| formula | space group | system | theory | remark | result |
|---|---|---|---|---|---|
| CsRbAu2 | P4/mmm | - | PBEsol | - | direction-averaged hole mass m_h (harmonic mean) 0.131 mₑ; Voigt–Reuss–Hill shear modulus 8.16 GPa; Hill Young's modulus E_H 20.87 GPa; elastic modulus C11 23.09 GPa; elastic modulus C12 11.83 GPa |
| tetragonal sodium lanthanum titanate | P4/mmm | - | PBEsol+U | doubtful | direction-averaged hole mass m_h (harmonic mean) 1.208 mₑ |
| monoclinic Ag₄C₂S₃O₃ | Pm | - | LDA | - | direction-averaged hole mass m_h (harmonic mean) 1.062 mₑ |
| C3H6N8 | P-1 | +1% biaxial strain in the (001) plane | r2SCAN+D3(BJ) | doubtful | direction-averaged hole mass m_h (harmonic mean) 2.932 mₑ |
| tetragonal Rb₄OBrI | I4mm | - | SCAN+rVV10 | doubtful | direction-averaged hole mass m_h (harmonic mean) 1.276 mₑ |
| tetragonal ordered Zr₀.₅Ti₀.₅O₂ | I4₁md | - | LDA+U | - | direction-averaged hole mass m_h (harmonic mean) 2.057 mₑ |
| monoclinic In₃GaSe₃S | Cm | under biaxial strain of -2% in the (100) plane | rev-vdW-DF2 | - | direction-averaged hole mass m_h (harmonic mean) 0.215 mₑ; strain energy 6.160 meV/atom; ⟨σ_∥⟩ (tension positive) -1.782 GPa |
| triclinic Sc₂Si₄O₁₁ | P1̄ | - | HSE06+D3 | doubtful | direction-averaged hole mass m_h (harmonic mean) 5.509 mₑ |
| Sr2HgO2Cl2 | C2/m | - | PBEsol | doubtful: two programs disagree under PBEsol | direction-averaged hole mass m_h (harmonic mean) 3.659 mₑ |
| triclinic C₁₀H₈Br₂Cl₂P₂Pt | P1̄ | - | HSE06+D3(BJ) | doubtful | direction-averaged hole mass m_h (harmonic mean) 2.679 mₑ |
| C4H6O2 | P21/c | at 6 GPa | rMS-RPBEl | - | direction-averaged hole mass m_h (harmonic mean) 3.156 mₑ |
| hexagonal ordered GaTe₀.₅Se₀.₅ | P6₃mc | - | r2SCAN+D3(BJ) | - | direction-averaged hole mass m_h (harmonic mean) 0.279 mₑ |
| orthorhombic Al₂PTaO₈ | Cmmm | - | r²SCAN | - | direction-averaged hole mass m_h (harmonic mean) 1.856 mₑ |
| CsRb2Au3 | P4/mmm | - | TASK | - | direction-averaged hole mass m_h (harmonic mean) 0.293 mₑ |
| tetragonal CsRbAg₂Cd₂Se₄ | P4̄m2 | 1/1 superlattice | MS-PBEl | - | direction-averaged hole mass m_h (harmonic mean) 1.149 mₑ |
| monoclinic HgZn₂SSe₂ | Cm | - | PBEsol | - | direction-averaged hole mass m_h (harmonic mean) 0.142 mₑ; Voigt–Reuss–Hill shear modulus 24.27 GPa; Hill Young's modulus E_H 64.58 GPa; Poisson's ratio (Voigt–Reuss–Hill average) 0.331; speed of sound (longitudinal, polycrystalline) 3.919 km s⁻¹ |